At the HSE06 hybrid DFT level, phosphonium bromide [P4/nmm, #129] shows a calculated lowest direct bandgap of 5.42 eV.

According to HSE06 hybrid DFT, RuOF<sub>3</sub> [Cc, #9] has a calculated lowest direct bandgap of 2.48 eV and a theoretical density of 4.54 g cm⁻³.

At the HSE06 hybrid DFT level, KBaBi [F-43m] shows a calculated lowest direct bandgap of 1.73 eV.

At the r2SCAN+rVV10 level, Ba<sub>2</sub>GeTe<sub>4</sub> [I-42m, #121] shows a calculated lowest direct bandgap of 0.55 eV.

According to HSE06 hybrid DFT, beta-indium(III) selenide has a calculated lowest direct bandgap of 1.11 eV. As measured, In2Se3 (R-3m) has a smallest direct gap of 1.16 eV (β, in the basal plane, 300 K, optical absorption).

At the HSE06 hybrid DFT level, NaSeO<sub>2</sub>F [Cc, #9] shows a calculated lowest direct bandgap of 4.02 eV.

At the r2SCAN meta-GGA level, Sc<sub>4</sub>In<sub>2</sub>TeO<sub>12</sub> [P1, #1] shows a calculated lowest direct bandgap of 3.67 eV.

According to HSEsol, Sr<sub>3</sub>BiO<sub>3</sub>Br<sub>3</sub> [Pmm2, #25] has a calculated lowest direct bandgap of 3.48 eV, a theoretical density of 5.26 g cm⁻³ and a ΔE vs. competing phases of 206 meV atom⁻¹.

At the HSE06 hybrid DFT level, ordered In<sub>0.2</sub>Al<sub>0.8</sub>P [R3m, #160] shows a calculated lowest direct bandgap of 2.81 eV.

According to PBE0, MgHfO3 [C2/m] has a calculated lowest direct bandgap of 6.92 eV, a theoretical density of 6.65 g cm⁻³ and a ΔE vs. competing phases of 81 meV atom⁻¹.

At the HSE06 hybrid DFT level, Ba<sub>2</sub>MgIn<sub>2</sub>As<sub>4</sub> [C222, #21] shows a calculated lowest direct bandgap of 0.81 eV and a theoretical density of 5.42 g cm⁻³.

According to r2SCAN meta-GGA, arsenic pentoxide [P2<sub>1</sub>2<sub>1</sub>2<sub>1</sub>, #19] has a calculated lowest direct bandgap of 2.51 eV.

At the HSE06 hybrid DFT level, BaIn2PoO6 [R3] shows a calculated lowest direct bandgap of 4.53 eV, a theoretical density of 7.53 g cm⁻³ and a ΔE vs. competing phases of 32 meV atom⁻¹.

According to HSE06 hybrid DFT, LiNbS<sub>2</sub> [R3m, #160] has a calculated lowest direct bandgap of 2.02 eV.

At the r2SCAN meta-GGA level, SrSc4HfN6 [P-3m1] shows a calculated lowest direct bandgap of 1.29 eV.

According to HSE06 hybrid DFT, Cs<sub>2</sub>InAlF<sub>6</sub> [Fm-3m, #225] has a calculated lowest direct bandgap of 5.69 eV.